Simulation summary

According to r2SCAN+rVV10, recoil-free γ-ray resonance absorption by antimony-121 in RbSbH$_{2}$Cl$_{8}$ (space group P$\bar{1}$) has an isomer shift against InSb (Sb) of 4.75 mm/s, a quadrupole coupling (Sb) of -0.98 mm/s, a field gradient Vzz (Sb) of 2.24 ×10²¹ V/m² and a field gradient's asymmetry (Sb) of 0.72.
At the r2SCAN+SOC level, VCo3Ni4 (space group I4/mmm) shows an orbital moments (spins along c, V) of -0.011 μB, an orbital moments (spins along c, Ni) of 0.033 μB, an orbital moments (spins along a, V) of -0.007 μB and an orbital moments (spins along a, Ni) of 0.025 μB.